DFT results

We ran r²SCAN+U on V$_{2}$ZrF$_{8}$ (space group C2/m, no. 12) and found that its elastic constant (C46) is 2.1 GPa. When Co$_{2}$TaZr$_{2}$ (space group Immm, no. 71) is calculated with r²SCAN, the elastic constant (C44) is 34.8 GPa, the elastic constant (C55) is 34.2 GPa and the elastic constant (C66) is 48.8 GPa. When FeRhPt6 (space group P4/mmm) is calculated with r²SCAN, the elastic constant (C11) is 397 GPa, the elastic constant (C12) is 156 GPa, the elastic constant (C13) is 209 GPa, the elastic constant (C33) is 337 GPa, the elastic constant (C44) is 115 GPa and the elastic constant (C66) is 64.3 GPa. We ran r²SCAN+U on ReCoSr$_{2}$O$_{6}$ (space group P2$_{1}$/c, no. 14) and found that its elastic constant (C11) is 231 GPa, its elastic constant (C12) is 102 GPa, its elastic constant (C13) is 125 GPa, its elastic constant (C22) is 220 GPa, its elastic constant (C23) is 112 GPa and its elastic constant (C33) is 203 GPa. We ran r²SCAN on MoHfMgO$_{6}$ (space group P4$_{2}$nm, no. 102) and found that its elastic constant (C11) is 231 GPa, its elastic constant (C12) is 152 GPa, its elastic constant (C13) is 113 GPa, its elastic constant (C33) is 383 GPa, its elastic constant (C44) is 82.3 GPa and its elastic constant (C66) is 175 GPa. When CoFe$_{3}$ (space group P4/nmm, no. 129) is calculated with r²SCAN, the elastic constant (C11) is 262 GPa, the elastic constant (C12) is 157 GPa, the elastic constant (C13) is 148 GPa, the elastic constant (C33) is 260 GPa, the elastic constant (C44) is 120 GPa and the elastic constant (C66) is 121 GPa. When Rh$_{2}$CoSe$_{4}$ (space group C2/m, no. 12) is calculated with r²SCAN, the elastic constant (C11) is 112 GPa, the elastic constant (C12) is 43.2 GPa, the elastic constant (C13) is 56.0 GPa, the elastic constant (C22) is 177 GPa, the elastic constant (C23) is 81.9 GPa and the elastic constant (C33) is 138 GPa. We ran r²SCAN on SrHfF6 (space group P21/c) and found that its elastic constant (C11) is 61.1 GPa, its elastic constant (C12) is 52.8 GPa, its elastic constant (C13) is 29.4 GPa, its elastic constant (C22) is 64.7 GPa, its elastic constant (C23) is 32.7 GPa and its elastic constant (C33) is 123 GPa. We ran r²SCAN on Ba6IrPt2Au (space group R3) and found that its elastic constant (C11) is 39.7 GPa, its elastic constant (C12) is 21.7 GPa, its elastic constant (C13) is 20.8 GPa, its elastic constant (C33) is 40.5 GPa, its elastic constant (C44) is 12.7 GPa and its elastic constant (C14) is -1.0 GPa. We ran r²SCAN on Ga$_{4}$CaSrO$_{8}$ (space group Imm2, no. 44) and found that its elastic constant (C11) is 148 GPa, its elastic constant (C12) is 54.7 GPa, its elastic constant (C13) is 50.0 GPa, its elastic constant (C22) is 171 GPa, its elastic constant (C23) is 74.1 GPa and its elastic constant (C33) is 161 GPa. When C12H17NO3S (space group P-1) is calculated with r²SCAN+rVV10, the elastic constant (C24) is -2.9 GPa, the elastic constant (C25) is -1.6 GPa, the elastic constant (C26) is 3.4 GPa, the elastic constant (C34) is -2.1 GPa, the elastic constant (C35) is 1.8 GPa and the elastic constant (C36) is -0.1 GPa. When Y2Ni3CuGa4 (space group P-4m2) is calculated with r²SCAN, the elastic constant (C11) is 173 GPa, the elastic constant (C12) is 66.7 GPa, the elastic constant (C13) is 111 GPa, the elastic constant (C33) is 139 GPa, the elastic constant (C44) is 39.9 GPa and the elastic constant (C66) is 27.8 GPa. When In$_{2}$RhBa$_{6}$ (space group P2$_{1}$/c, no. 14) is calculated with r²SCAN, the elastic constant (C11) is 22.0 GPa, the elastic constant (C12) is 11.4 GPa, the elastic constant (C13) is 11.9 GPa, the elastic constant (C22) is 16.4 GPa, the elastic constant (C23) is 10.5 GPa and the elastic constant (C33) is 25.0 GPa. We ran r²SCAN on Ba3In2 (space group C2/c) and found that its elastic constant (C44) is 9.4 GPa, its elastic constant (C55) is 13.6 GPa, its elastic constant (C66) is 11.4 GPa, its elastic constant (C15) is -8.5 GPa, its elastic constant (C25) is 7.4 GPa and its elastic constant (C35) is 0.1 GPa. When NbSc$_{2}$MgN$_{4}$ (space group P2/m, no. 10) is calculated with r²SCAN, the elastic constant (C46) is -4.5 GPa. We ran r²SCAN+rVV10 on C$_{10}$H$_{10}$F$_{2}$S$_{2}$ (space group P-1, no. 2) and found that its elastic constant (C11) is 17.8 GPa, its elastic constant (C12) is 8.7 GPa, its elastic constant (C13) is 7.2 GPa, its elastic constant (C22) is 18.7 GPa, its elastic constant (C23) is 9.7 GPa and its elastic constant (C33) is 20.0 GPa. When La3In2Al4 (space group C2/m) is calculated with r²SCAN, the elastic constant (C44) is 50.4 GPa, the elastic constant (C55) is 39.5 GPa, the elastic constant (C66) is 49.7 GPa, the elastic constant (C15) is -17.4 GPa, the elastic constant (C25) is -3.6 GPa and the elastic constant (C35) is -15.3 GPa. We ran r²SCAN on NiBaSi$_{2}$ (space group Pmmn, no. 59) and found that its elastic constant (C44) is 45.6 GPa, its elastic constant (C55) is 5.3 GPa and its elastic constant (C66) is 65.4 GPa. We ran r²SCAN+rVV10 on C$_{28}$H$_{18}$Eu$_{2}$N$_{4}$O$_{16}$S$_{2}$ (space group P-1, no. 2) and found that its elastic constant (C11) is 62.4 GPa, its elastic constant (C12) is 32.2 GPa, its elastic constant (C13) is 20.0 GPa, its elastic constant (C22) is 82.3 GPa, its elastic constant (C23) is 11.7 GPa and its elastic constant (C33) is 36.0 GPa. When IrCoSrGe$_{2}$ (space group I-4m2, no. 119) is calculated with r²SCAN, the elastic constant (C11) is 189 GPa, the elastic constant (C12) is 51.1 GPa, the elastic constant (C13) is 54.2 GPa, the elastic constant (C33) is 99.1 GPa, the elastic constant (C44) is 69.0 GPa and the elastic constant (C66) is 74.5 GPa. We ran r²SCAN on Mo$_{5}$Sb$_{4}$ (space group I4/m, no. 87) and found that its elastic constant (C11) is 183 GPa, its elastic constant (C12) is 117 GPa, its elastic constant (C13) is 76.4 GPa, its elastic constant (C33) is 179 GPa, its elastic constant (C44) is 77.9 GPa and its elastic constant (C66) is 88.8 GPa. When SnZn$_{4}$Ba$_{2}$Ge$_{3}$ (space group P-4m2, no. 115) is calculated with r²SCAN, the elastic constant (C11) is 94.2 GPa, the elastic constant (C12) is 41.9 GPa, the elastic constant (C13) is 37.5 GPa, the elastic constant (C33) is 104 GPa, the elastic constant (C44) is 40.3 GPa and the elastic constant (C66) is 40.1 GPa. We ran r²SCAN on Al$_{2}$Ag$_{2}$Mg (space group C2/m, no. 12) and found that its elastic constant (C11) is 164 GPa, its elastic constant (C12) is 70.3 GPa, its elastic constant (C13) is 43.7 GPa, its elastic constant (C22) is 137 GPa, its elastic constant (C23) is 69.1 GPa and its elastic constant (C33) is 105 GPa. We ran r²SCAN on VNb$_{2}$Sb (space group Ama2, no. 40) and found that its elastic constant (C11) is 306 GPa, its elastic constant (C12) is 94.1 GPa, its elastic constant (C13) is 97.3 GPa, its elastic constant (C22) is 278 GPa, its elastic constant (C23) is 133 GPa and its elastic constant (C33) is 280 GPa.